Q: What does HSE give for TiMo$_{2}$ [Cmmm]?
A: The lowest zone-center optical phonon frequency (negative if imaginary) is 129.1 1/cm.

Q: What does r²SCAN with HSE06 band edges give for Cl on F's site in ZrF4 [P21/c] (site 4e at 0.14 0.66 0.52) (remark: further charges may be stable)?
A: The E$_{ZPL}$ (electron capture, initial charge +1) is 5.50 eV, the reorganisation energy λ for electron capture by a centre of charge +1 is 2.22 eV, the mean energy of the phonons coupled to electron capture by a center of charge +1 is 48 meV, the lower bound on the Huang–Rhys factor S for electron capture in charge state +1 is 46.5, the configuration-coordinate crossing-point barrier for electron capture by the +1 charge state is 1.21 eV and the PL peak position for radiative electron capture by the +1 charge state is 3.28 eV.

Task: estimate the r²SCAN result for a (110)-oriented CdIn$_{2}$GeAs$_{4}$ surface [I$\bar{4}$].
Answer: surface energy σ 0.59 J m⁻²

Task: estimate the r²SCAN result for CaBi$_{2}$SnO$_{8}$ [Cmmm] (at 300 K).
Answer: median mean free path of heat carriers 54 nm, κ-weighted median phonon speed 3.0 km/s and median lifetime of heat-carrying phonons 17 ps